DFT results

When CdZn4Te5 (Cm) is calculated with GW (G₀W₀@PBEsol), the calculated widest band gap in the vicinity of the Fermi level is 1.742 eV and the calculated electronic gap between occupied and empty levels is 1.742 eV. We ran r2SCAN on Ca2ZnAsP (Cmc21) and found that its hole effective mass along the a axis is 0.25 m_0, its mh* (∥ b) is 0.75 m_0 and its c-axis hole effective mass is 1.1 m_0. When AgAl4Ga (P2/c) is calculated with r2SCAN, the ⟨q_Bader⟩(Ag) is -1.04 e, the ⟨q_Bader⟩(Ga) is -0.78 e and the ⟨q_Bader⟩(Al) is 0.45 e. When CrKO4Tl (Cmcm) is calculated with r2SCAN, the energy offset between the first and second valence bands is 0.62 eV.